Simulation summary

| compound | symmetry | method | result |
|---|---|---|---|
| SrIn2 | P63/mmc | r2SCAN+rVV10 | conventional cell volume 175.1 Å³; number of atoms in the cell 6; volume per atom 29.19 Å³ |
| Sc3Co8Sn | P3m1 | DFT (r2SCAN) | conventional cell volume (Z = 1) 165.1 Å³ |
| yttrium aluminum iodide (YAlI4) | C2/m, no. 12 | r2SCAN+rVV10 | conventional cell volume 480.6 Å³; number of formula units Z 2; volume per atom 40.05 Å³ |
| niobium nickel silicide (NbNi2Si2) | I4/mmm, no. 139 | DFT (PBEsol) | conventional cell volume (10 atoms) 126.6 Å³ |
| A-type Y2O3 | P-3m1 | MS1 | conventional cell volume (Z = 1) 68.30 Å³ |
| Au2In3Sn intermetallic | R-3m, no. 166 | SevenNet-l3i5 (machine-learned potential) | conventional cell volume (hexagonal axes, 36 atoms) 909.2 Å³; volume per atom 25.26 Å³ |
| zirconium(IV) nitride (Zr3N4) | R-3m, no. 166 | DFT (r2SCAN) | conventional cell volume (hexagonal axes) 258.7 Å³; number of atoms in the cell 21; volume per atom 12.32 Å³ |
| BiGa2SbS8 | Cmmm, no. 65 | DFT (r2SCAN) | conventional cell volume 539.0 Å³; number of formula units Z 2; volume per atom 22.46 Å³ |
| strontium iridium silicide (SrIr3Si7) | R-3c, no. 167 | DFT (r2SCAN) | conventional cell volume (hexagonal axes) 1028 Å³; number of formula units Z 6; volume per atom 15.58 Å³ |
| scandium manganese cobalt silicide (ScMnCo2Si2) | P21/m, no. 11 | DFT (r2SCAN) | conventional cell volume 158.9 Å³; number of atoms in the cell 12 |
| magnesium platinum silicide (MgPt2Si) | Cmcm, no. 63 | DFT (r2SCAN) | conventional cell volume (16 atoms) 246.4 Å³; volume per atom 15.40 Å³ |
| L12 Co3Ta | Pm-3m, no. 221 | hybrid DFT (HSE06) | conventional cell volume 46.14 Å³; number of atoms in the cell 4 |
| sodium lithium bromide (Na3LiBr4) | P-43m, no. 215 | MACE-MPA-0 (machine-learned potential) | conventional cell volume 268.6 Å³; number of atoms in the cell 8 |
| KLi2P | Fm-3m | optPBE-vdW | conventional cell volume 296.3 Å³; number of atoms in the cell 16; volume per atom 18.52 Å³ |
| strontium scandium tantalum oxide (Sr2ScTaO6) | Amm2, no. 38 | SevenNet-0 (machine-learned potential) | conventional cell volume (20 atoms) 273.8 Å³ |
| AgSeO3 | P21/m, no. 11 | r2SCAN+rVV10 | conventional cell volume 138.4 Å³; number of formula units Z 2; volume per atom 13.84 Å³ |